Simulation summary

r2SCAN gives PtMgSc in Cmcm an atomic volume of 18.6 Å3/atom.